{"compound": "Pt₅Cu₄ intermetallic", "space_group": "I4/mmm", "method": "MACE-MPA-0 (machine-learned potential)", "volume of the unit cell [Å³]": 254.6, "number of atoms in the cell": 18}
{"compound": "CoNiSi₄ (cobalt nickel silicide)", "space_group": "I4₁/amd", "method": "MACE-MPA-0 (machine-learned potential)", "volume of the unit cell [Å³]": 315.2, "number of formula units Z": 4}
{"compound": "MgHg4Se5", "space_group": "I-4m2", "method": "r²SCAN", "volume of the unit cell [Å³]": 577.3, "number of formula units Z": 2}
{"compound": "AlAs₂BIn₄P₄", "space_group": "P1", "method": "r²SCAN", "volume of the unit cell [Å³]": 272.1, "number of formula units Z": 1}